MgCdSi2P4 [Pc] by r²SCAN => total magnetic moment 0.00 μB/formula unit
Ba2FeTaO6 [P4/mmm] by LAK (remark: other calculations of this phase find no net moment) => total spin moment 4.95 μB per formula unit
LuRh2Sn [I4/mmm] by GGA-PBEsol => magnetic moment 0.00 μB per formula unit
Y3TiN [Pm-3m] by DFT-LDA (remark: doubtful; another spin order may be lower) => total magnetic moment per formula unit 1.66 μB
Hf2WTiO8 [Cmm2] by WC (remark: another spin order may be lower) => magnetic moment 2.00 μB per formula unit
Co2ZnSi [Fm-3m] by GGA-PBEsol => total magnetic moment per formula unit 0.00 μB
Ca5Ti3F16 [R-3m] by r²SCAN (remark: the magnetic order is undecided) => net magnetic moment 6.0 μB per formula unit
CaAl2Te4 [R-3m] by r²SCAN+rVV10 => net magnetic moment 0.00 μB/formula unit
NiGe(BO3)2 [R-3] by r²SCAN+U (remark: the magnetic order is undecided) => magnetic moment 2.0 μB/formula unit
K2AsP2 [Fmmm] by optB86b-vdW => net magnetic moment 0.00 μB per formula unit
half-Heusler MnCoTe by revPBE => net magnetic moment 4.00 μB/formula unit
orthorhombic LaGaO3 by r²SCAN+U => net moment 0.00 μB/formula unit